| crystal | symmetry | case | method | remark | defect formation energy [eV] |
|---|---|---|---|---|---|
| ordered InSe0.5S0.5 | - | neutral In vacancy (V_In) (next to 1 In, 2 S and 1 Se) in a sheet, 32 atoms per supercell, pure elements as reference | HSE06 | doubtful: it includes the strain energy of another functional's geometry | 3.29 |
| D019 WCo3 | P63/mmc | neutral W vacancy, W-rich | r2SCAN | - | 3.21 |
| ZrSn2Se6 | No. 164 | neutral Sn-on-Zr antisite defect (Sn_Zr), 36 atoms per supercell, pure elements as reference | HSE06+D3(BJ) | doubtful: it includes the strain energy of another functional's geometry | 3.91 |
| SrAuSbSe3 | No. 11 | neutral Au vacancy (V_Au), 24 atoms per supercell, pure elements as reference | r2SCAN+rVV10 | doubtful: it includes the strain energy of another functional's geometry | 0.63 |
| Sr2AlGeAs | P-1 | neutral Sr vacancy (8-fold site), 30-atom cell, from the pure elements | r2SCAN+D3(BJ)-ATM | doubtful: it includes the strain energy of another functional's geometry | 3.90 |
| Hf4MoC5 | No. 166 | neutral C self-interstitial (C_i), 30 atoms per supercell, pure elements as reference | TM | doubtful: it includes the strain energy of another functional's geometry | 3.85 |
| MgHfRh4Zn2 | No. 123 | neutral Zn vacancy (V_Zn) (site 2 of 2), 32 atoms per supercell, pure elements as reference | PET-OMat-S (machine-learned potential) | - | 2.64 |
| TaNb4Ge3 | C2/c | neutral Nb-on-Ge antisite (next to 8 Nb and 2 Ta), 32-atom cell, from the pure elements | r2SCAN | - | 2.36 |
| Nb2Cr3Si | No. 194 | neutral Cr-on-Nb antisite defect (Cr_Nb), 36 atoms per supercell, pure elements as reference | r2SCAN | - | 1.72 |
| La2Rh4ZnGa3 | No. 115 | neutral Ga vacancy (V_Ga) (5-fold site), 30 atoms per supercell, pure elements as reference | SevenNet-l3i5 (machine-learned potential) | - | 2.00 |
| Ti2TaNi2Al5 | No. 127 | neutral Ta-on-Ni antisite defect (Ta_Ni), 40 atoms per supercell, pure elements as reference | MS-B86bl | doubtful: it includes the strain energy of another functional's geometry | 2.84 |
| Ti3Sn | No. 63 | neutral Ti vacancy (V_Ti), 8g position, fractional coordinates 0.24, 0.93, 0.25, Ti-rich chemical potential | r2SCAN | - | 1.55 |
| Hf4NbCN4 | No. 160 | neutral Hf vacancy (V_Hf) (site 4 of 4), 30 atoms per supercell, pure elements as reference | MACE-MPA-0 (machine-learned potential) | - | 1.79 |
| L12 scandium trialuminide | - | neutral Al vacancy (V_Al), Al-rich conditions | r2SCAN | - | 1.52 |
| NbSiO4 | No. 141 | neutral Si vacancy (V_Si), Si-rich conditions | r2SCAN | - | 2.57 |
| In2SeS2 | No. 109 | neutral Se vacancy (V_Se), Se-rich conditions | r2SCAN+rVV10 | - | 1.67 |
| chalcopyrite zinc silicon arsenide | No. 122 | neutral As vacancy (V_As), As-rich conditions | r2SCAN | - | 3.17 |
| SrCaZnPAs | No. 36 | neutral P vacancy (V_P), 30 atoms per supercell, pure elements as reference | AM05 | doubtful: it includes the strain energy of another functional's geometry | 3.75 |
| MoCuAl2 | No. 65 | neutral Mo-on-Cu antisite defect (Mo_Cu), 32 atoms per supercell, pure elements as reference | r2SCAN | - | 0.86 |
| NaSr2LaS4 | P2/m | neutral Sr vacancy (site 2 of 2), 32-atom cell, from the pure elements | BLYP | doubtful: it includes the strain energy of another functional's geometry | 6.94 |
| Sc5HfRh6 | Cmmm | neutral Hf vacancy, Hf-rich | r2SCAN | - | 2.68 |
| Sc4PdCu2Ga | No. 166 | neutral Cu vacancy (V_Cu), 32 atoms per supercell, pure elements as reference | HSE06 | doubtful: it includes the strain energy of another functional's geometry | 1.04 |
| Ga5Al3P2As6 | No. 6 | neutral P vacancy (V_P) (next to 2 Al and 2 Ga), 32 atoms per supercell, pure elements as reference | PBEsol | - | 3.32 |
| AlB7P6As2 | P3m1 | neutral B-on-P antisite (site 1 of 6), 48-atom cell, from the pure elements | r2SCAN | - | 2.35 |
| CsKCd2P2 | No. 164 | neutral Cs-on-K antisite defect (Cs_K), 24 atoms per supercell, pure elements as reference | TM | doubtful: it includes the strain energy of another functional's geometry | 0.18 |
| Rb2Li4SbBi | No. 25 | neutral Rb vacancy (V_Rb) (site 2 of 2), 32 atoms per supercell, pure elements as reference | r2SCAN | doubtful | 1.85 |
| PdP2O6 | No. 53 | neutral O vacancy (V_O), Wyckoff position 8i (0.11, 0.26, 0.83), O-rich limit | r2SCAN | - | 3.01 |
| BaIn2P2 | No. 11 | neutral In vacancy (V_In), In-rich conditions | r2SCAN | - | 2.13 |
| W2N (ditungsten nitride) | No. 194 | neutral N vacancy (V_N), W-rich environment, 24 atoms per supercell | r2SCAN | - | 2.73 |
| Ti6CoSe2 | P31m | neutral Ti vacancy (11-fold site), 27-atom cell, from the pure elements | HSE06 | doubtful: it includes the strain energy of another functional's geometry | 1.95 |
| Ba2Zn4Ga3Ge | No. 21 | neutral Ga vacancy (V_Ga) (5-fold site), 30 atoms per supercell, pure elements as reference | PBEsol | - | 1.63 |
| MnCl2·H2O | No. 62 | neutral H vacancy (V_H), H-rich chemical potential, lattice site 4c, frac. coords. [0.45, 0.25, 0.15] | r2SCAN+U+rVV10 | - | 2.29 |